DFT results

Formula  Symmetry  Theory  Remark  Formation energy referenced to the Cm phases of In2TeSe and In2TeS [meV atom⁻¹]
In6Te3SeS2  #1  PBEsol+D3  doubtful: it includes the strain energy of another functional's geometry  -0.006